Simulation summary

WF3 [Pm-3m] | r²SCAN+U | net magnetic moment 0.00 μB per formula unit
tetragonal NpNTe [P4/nmm] | r²SCAN+rVV10 | net magnetic moment 0.00 μB per formula unit
rhombohedral MgCa12O13 [R-3] | r²SCAN+rVV10 | net magnetic moment 0.00 μB per formula unit
ScZr2VN4 [I4/mmm] | DFT (r2SCAN) | net magnetic moment 0.00 μB per formula unit
orthorhombic BiSeI [Pnma] | r²SCAN+D3 | net magnetic moment 0.00 μB per formula unit
tetragonal CuLiB2Se4 [I-4] | r²SCANh | net magnetic moment 0.00 μB per formula unit
orthorhombic NiWO9P2 [Pnma] | r²SCAN+U (remark: the magnetic order is undecided) | net magnetic moment 2.00 μB per formula unit
tetragonal Au5Ti3 [P4/mmm] | PBEsol+SOC | net magnetic moment 0.91 μB per formula unit
tetragonal MnRbSb [P4/nmm] | hybrid DFT (HSE06) | net magnetic moment 0.00 μB per formula unit
CsCl-type HfCo | DFT (r2SCAN) | net magnetic moment 0.96 μB per formula unit
Mg2CrAsO6 [Cmcm] | PBE+U | net magnetic moment 0.00 μB per formula unit
rhombohedral In4AgLi3Se4S4 [R3m] | r²SCAN+rVV10 | net magnetic moment 0.00 μB per formula unit
tetragonal MnLa2O2 [I4/mmm] | hybrid DFT (HSE06) (remark: not the ground state) | net magnetic moment 4.70 μB per formula unit
tetragonal CaKSb [P4/nmm] | r²SCANh | net magnetic moment 0.00 μB per formula unit
CrPd2Au6 [C2/m] | DFT (r2SCAN) (remark: not the ground state) | net magnetic moment 4.19 μB per formula unit
tetragonal Co2CaB2 [I4/mmm] | DFT (r2SCAN) | net magnetic moment 0.00 μB per formula unit